DFT results

GaAlP2 in I-42d was studied in r²SCAN, where its S_vib at 50 K equals 6.0 J/(mol K), its S_vib at 100 K equals 23.2 J/(mol K), its S_vib at 200 K equals 60.8 J/(mol K), its S_vib at 298 K equals 91.6 J/(mol K), its S_vib at 600 K equals 155.2 J/(mol K) and its S_vib at 1000 K equals 204.8 J/(mol K).